Calculated properties

1. cubic Laves phase TaCo2, isolated Au solute atom: r2SCAN (remark: it replaces Ta; with a chemical potential of -0.41 eV for the replaced atom) enthalpy of solution from the pure element -0.30 eV
2. RbHoSe2 (R-3m, no. 166): r2SCAN+rVV10 ΔE(VB1–VB2) 0.00 eV
3. Mn3Co4Al (I4/mmm, no. 139): r2SCAN Mn RMS displacement per axis at 298 K 0.058 Å, Co RMS displacement per axis at 298 K 0.059 Å, Al RMS displacement per axis at 298 K 0.064 Å
4. NaLi3BaB6O12 (R-3, no. 148): r2SCAN NN B–O separation 1.34 Å, NN Li–O separation 1.88 Å, NN Na–O separation 2.29 Å, NN Ba–O separation 2.76 Å
5. Y4AlSiO8N (P2_1/c, no. 14): r2SCAN electron effective mass 0.59 m₀
6. L12 CrPt3 (Pm-3m, no. 221), +2.25% (110) biaxial strain, out-of-plane dimension fixed: PET-OMat-S (machine-learned potential) minimum optical phonon frequency ω_min at the Γ point (imaginary modes negative) 98.61 cm⁻¹
7. ordered Mg0.5Hg0.5SiP2 (I-4, no. 82), hydrogen at an interstitial site, defect formation energy minimized over growth conditions: r2SCAN with HSE06 band edges formation energy ΔE_f with the Fermi level at the center of the bandgap 1.33 eV
8. La8Ru3Pt2 (P-1, no. 2), neutral lanthanum on the ruthenium site (7-fold site), 26-atom cell, chemical potentials of the pure elements: r2SCAN E_form 0.76 eV